Simulation summary

Task: estimate the DFT (r2SCAN) result for InIrMgZr (space group F-43m, No. 216) (calculated at 600 K).
Answer: cubic forces at classical thermal displacements percent of harmonic 18, four phonon percent of heat carrying phonons scattering 10 and tunnelling percent of conductivity 7

Q: What does r²SCAN+rVV10 give for monoclinic MnSb2S4 (space group C2/m)?
A: The isochoric specific heat at 298 K is 0.382 J/(g K).

Q: What does DFT (r2SCAN) give for the wurtzite OZn(21-30) surface?
A: The surface energy is 1.2 J/m2.

Q: What does PET-OMAD-S (machine-learned potential) give for CaIrRuGe2 (space group I-4m2)?
A: The lowest optical phonon at the zone centre (negative if imaginary) is 118.9 cm⁻¹.

Task: estimate the r²SCAN+rVV10 result for In2SnO2 (space group Cmcm).
Answer: formation energy -1.1 eV/atom

Q: What does DFT (r2SCAN) give for MnMoPd4 (space group P4/mmm, No. 123)?
A: The states at the Fermi level is 0.43 per eV per atom.

Task: estimate the DFT (r2SCAN) result for Nb6TaTi (space group Amm2, No. 38).
Answer: states at the Fermi level per eV per atom of its element (Ti 3d) 1.71, states at the Fermi level per eV per atom of its element (Ta 5d) 1.03 and states at the Fermi level per eV per atom of its element (Nb 4d) 1.11

Task: estimate the r²SCAN+rVV10 result for antifluorite potassium sulfide (111) on top of orthorhombic lead chloride (001).
Answer: work of separation 0.42 J/m², shortest distance across 2.63 Å and interface dipole -1.76 eV

Task: estimate the hybrid DFT (HSE06) result for AuLa2LiO2S2 (space group P-4m2, No. 115).
Answer: electron effective mass 0.36 m_e

Task: estimate the r²SCAN and r²SCAN+rVV10 result for Ba2S4Sn (space group P21/c, No. 14).
Answer: highest polar longitudinal frequency 384 cm-1

Task: estimate the DFT (r2SCAN) result for HfLi2O4Sr (space group I-42m, No. 121).
Answer: density 5.65 g/cm³, energy above competing phases 89 meV/atom and cohesive energy 5.77 eV/atom

Q: What does HSE06+BSE give for CH4N2Se (space group P21212) (at 2 GPa)?
A: The binding energy of the lowest direct exciton is 1.225 eV, the energy of the lowest bright exciton is 3.166 eV and the refractive index at 589 nm with excitons is 2.084.

Q: What does hybrid DFT (HSE06) give for S on the N site in beta-N4Si3 (space group P63/m, No. 176) (Wyckoff position 2c at (1/3, 2/3, 0.25))?
A: The transition level above valence band (+1/-1) is 3.93 eV and the transition level below conduction band (+1/-1) is 1.84 eV.

Task: estimate the DFT (r2SCAN) result for Pt3ScTi2 (space group P2/m, No. 10).
Answer: electrons per atom (filled shells, Sc 3d) 1.9, band centre from the Fermi level (filled shells, Sc 3d) -2.76 eV, electrons per atom (filled shells, Ti 3d) 2.8, band centre from the Fermi level (filled shells, Ti 3d) -2.24 eV, electrons per atom (filled shells, Pt 5d) 8.9 and band centre from the Fermi level (filled shells, Pt 5d) -4.06 eV

Task: estimate the r²SCAN + spin-orbit coupling result for free holes in CoGeTa (space group Pnma, No. 62) (remark: The undoped crystal's own electrons and holes change the coefficient by 10 μV/K or more up to 10²¹ per cm³ at 300 K, up to 10²¹ at 600 K and up to 10²¹ at 900 K, and the second set's often at heavier doping and lower temperature too. Those values, of which some even have their sign reversed, hang on the overlap, and on giving electrons and holes the same relaxation time. HSE06 gives these bands no gap).
Answer: Seebeck coefficient at 600 K (doping 1e+18 per cm³) -9 μV/K, Seebeck coefficient at 600 K (doping 1e+19 per cm³) -9 μV/K, Seebeck coefficient at 600 K (doping 1e+20 per cm³) -6 μV/K and Seebeck coefficient at 600 K (doping 1e+21 per cm³) 17 μV/K

Q: What does r²SCAN+rVV10 give for Pnma MoO3(100) on Pnma Sn2S3(001)?
A: The work of separation is 0.24 J/m², the shortest distance across is 2.79 Å and the interface dipole is 1.57 eV.